Compound; Space group; Theory; Result
BaInAl; I4/mmm, No. 139; optB88-vdW; volume of the conventional unit cell (12 atoms) 379.0 Å³
Li₂HfS₃; R3̄, No. 148; r²SCAN+rVV10; "volume of the conventional unit cell (hexagonal axes, 36 atoms) 631.4 Å³; volume per atom 17.54 Å³"
NaHF₂ (sodium acid fluoride); R3̄m, No. 166; GGA-PBEsol; "volume of the conventional unit cell (hexagonal axes) 145.1 Å³; number of atoms in the cell 12"
Zr10ON10; P1; r²SCAN; "volume of the conventional unit cell (63 atoms) 778.7 Å³; volume per atom 12.36 Å³"
Nb₂NiSi₂; P4/mbm, No. 127; r²SCAN; volume of the conventional unit cell (Z = 2) 143.2 Å³
HgSn₂ZnSe₄; P4/nmm, No. 129; rVV10; "volume of the conventional unit cell 451.6 Å³; number of formula units Z 2"
Zr2TiIr2In3; Amm2; HSE03; "volume of the conventional unit cell 307.3 Å³; number of formula units Z 2; volume per atom 19.21 Å³"
GaAl₂InN₄; Pmm2, No. 25; PBE+D3(BJ); "volume of the conventional unit cell 101.9 Å³; number of formula units Z 1"
Mn₃Ag₅; P2/m, No. 10; r²SCAN; volume of the conventional unit cell (Z = 1) 134.3 Å³
Mn₆OF₁₁; C2, No. 5; r²SCAN+U; "volume of the conventional unit cell 459.0 Å³; number of formula units Z 2; volume per atom 12.75 Å³"
Sr₂TiSnO₆; P2₁/c, No. 14; r²SCAN; "volume of the conventional unit cell (Z = 2) 251.6 Å³; volume per atom 12.58 Å³"
rutile niobium(IV) oxide; -; SevenNet-0 (machine-learned potential); "volume of the conventional unit cell 73.31 Å³; number of formula units Z 2"
wurtzite cadmium(II) selenide; P6₃mc, No. 186; MACE-MPA-0 (machine-learned potential); "volume of the conventional unit cell 121.2 Å³; number of formula units Z 2; volume per atom 30.30 Å³"
Ba₂N₂H; C2/c, No. 15; r²SCAN; volume of the conventional unit cell (20 atoms) 416.2 Å³
ScPt₆Cu; P4/mmm, No. 123; GGA-PBEsol; "volume of the conventional unit cell (Z = 1) 118.6 Å³; volume per atom 14.82 Å³"
La4N3S; R-3m; r²SCAN; "volume of the conventional unit cell (hexagonal axes) 485.5 Å³; number of formula units Z 3; volume per atom 20.23 Å³"